intermetallic La₂ScCo₉ in R3̄m by r2SCAN meta-GGA => minimum Co–Co interatomic distance 2.31 angstrom, nearest-neighbour Sc–Co distance 2.90 angstrom, nearest-neighbour La–Co distance 2.96 angstrom
sodium barium plutonium chloride Na₂BaPuCl₈ in P2/m by r2SCAN+U => nearest-neighbour Pu–Cl distance 2.60 angstrom, nearest-neighbour Na–Cl distance 2.73 angstrom, nearest-neighbour Ba–Cl distance 2.95 angstrom